Calculated properties

GW (G₀W₀@HSE06) run on AsCu₃S₃Se (Cm, No. 8) finished: quasiparticle residue at the top of the valence band = 0.72, CBM quasiparticle weight Z = 0.73
DFT (r2SCAN) run on NbRuPt2 (P4/mmm) finished: atomic volume = 15.1 Å3/atom
DFT-PBEsol run on TaWMoAs3 (R3), on the lattice of TaWMoP3 finished: min. optical phonon freq. at Γ (imag. as negative) = 135.2 1/cm
r²SCAN+rVV10 run on Ba₃CsF₃N₆O(001) (C2/m, No. 12) (remark: from the mean of two faces 0.3 eV apart; about 1.0 eV less on a face of like energy) finished: depth of the valence band maximum below the vacuum level in semilocal DFT = 5.14 eV, semilocal electron affinity χ = E_vac − EC = 2.08 eV
revTPSS run on Sn3Ge3C4 (R3m) finished: theoretical band-gap energy = 0.00 eV
r²SCAN+rVV10 run on indium telluride In₃Te₄ (R3̄m, No. 166) finished: single-axis rms displacement u_rms (In, 298 K) = 0.137 Å, single-axis rms displacement u_rms (Te, 298 K) = 0.125 Å
DFT-PBEsol run on chalcopyrite CdSb₂Sn, (100)-plane biaxial strain: -1.2% finished: theoretical band-gap energy = 0.00 eV
DFT (r2SCAN) run on KInS2 (Pna21) finished: unit-cell edge length a = 6.538 Å, b-axis length = 10.70 Å, lattice parameter c = 6.539 Å, density ρ = 3.168 g cm⁻³, mean nearest-neighbour (NN) spacing = 2.622 Å, minimum distance from S to its nearest neighbors = 2.459 Å
DFT (r2SCAN) run on nickel indium telluride Ni₃InTe₂ (I4/mmm, No. 139) finished: real part of the dielectric constant at a wavelength of 633 nm = 1.5, ε2 at 633 nm = 19
DFT (r2SCAN) run on AtCa₂LiO₆ (R3̄, No. 148) finished: size of the O NMR quadrupolar coupling CQ = 8.14 MHz, max. NQR freq. (O) = 2.44 MHz
r²SCAN+rVV10 run on palladium titanium telluride PdTiTe₄ (P2/m, No. 10) finished: volume magnetization μ0M = 0.015 T, spin polarisation P(EF) = 17 %
r²SCAN+U run on monoclinic tungsten trioxide (P2₁/c, No. 14) finished: density ρ = 7.21 g cm⁻³, energy relative to the most stable decomposition products = -57 meV atom⁻¹ [lab value: density 7.16 g/cm³ (crystalline, approximate)]
DFT-PBEsol run on strontium zinc indium silicide SrZnInSi₂ (Imm2, No. 44) finished: min. optical phonon freq. at Γ (imag. as negative) = 70.35 1/cm, electron-phonon coupling constant λ = 0.502, electron mean free path at 300 K = 9.315 nm
DFT (r2SCAN) run on LaPt2Ga (Pnma) finished: CIELAB lightness = 79, CIE a* = 0.00, CIELAB yellow-blue coordinate b* = 5, metric chroma C*ab = 5
r²SCAN+rVV10 run on bismuth antimonide (R3m, No. 160) finished: real part of the dielectric constant at a wavelength of 633 nm = -15, ε2 at 633 nm = 55
DFT (r2SCAN) run on CuTi2Te4 (I41/amd), Hf substituting for Ti, 1 in 8 finished: D(E) averaged from about 0.4 eV below to about 0.4 eV above EF = 0.457 states/eV per atom, electron spin polarization in an energy window around EF = 70.99 %, net spin magnetisation per cell = 4.127 μB, highest spin magnetic moment among all atomic sites = 0.724 μB
r²SCAN shifted to the HSE06 gap + SOC run on I-gold(I) bromide finished: refractive index for 589 nm light polarised normal to the c axis = 2.53, refractive index along the c axis at 589 nm = 2.75
r²SCAN+rVV10 shifted to the HSE06 gap run on cesium potassium lithium selenide Cs₂KLiSe₂ (Ibam, No. 72) finished: n∞ = 1.98, high-frequency dielectric constant ε∞ = 3.94, index of refraction at 589 nm = 2.08, birefringence Δn at long wavelengths = 0.016, birefringence (λ = 589 nm) = 0.024, Abbe number = 13
r²SCAN+U run on CuFe₃O₁₆P₄ (Pm, No. 6) finished: mean Bader charge on copper atoms = 1.40 e, mean Bader charge on iron atoms = 2.03 e, mean Bader charge on phosphorus atoms = 3.88 e, mean Bader charge on oxygen atoms = -1.44 e
r²SCAN + SOC run on silver scandium tin sulfide AgScSnS₄ (Imma, No. 74) (remark: The undoped crystal's own electrons and holes change the coefficient by 10 μV/K or more up to 10¹⁹ per cm³ at 600 K and up to 10²⁰ at 900 K, and the second set's often at heavier doping and lower temperature too. Those values, of which some even have their sign reversed, hang on the gap, and on giving electrons and holes the same relaxation time. r2SCAN usually makes a gap too narrow. HSE06 gives these bands a gap of 0.92 eV) finished: Seebeck tensor component Scc at 300 K without doping = -421 μV K⁻¹, Seebeck tensor component Scc at 600 K without doping = -175 μV K⁻¹, Seebeck tensor component Scc at 900 K without doping = -107 μV K⁻¹
HSE06+D3(BJ) run on S₃SeVW (P3m1, No. 156) finished: D(E) averaged from about 0.4 eV below to about 0.4 eV above EF = 0.098 states/eV per atom, electron spin polarization in an energy window around EF = -32.45 %, highest spin magnetic moment among all atomic sites = 1.036 μB
MACE-MPA-0 (machine-learned potential) run on layered perovskite F₄MgRb₂, +2% [100] uniaxial strain (remark: without LO-TO splitting) finished: highest optical phonon frequency at Γ = 410 1/cm
DFT (r2SCAN) run on MnRh₂Se₂Te₂ (C2/m, No. 12) finished: total magnetic moment per atom = 0.00 Bohr magnetons per atom
r²SCAN+rVV10 run on BaSe₃(100) on a WSe₂(0001) substrate finished: work of separation (WoS) = 0.27 J/m², shortest nearest-neighbour distance across the interface = 3.10 Å, interface dipole barrier = 0.11 eV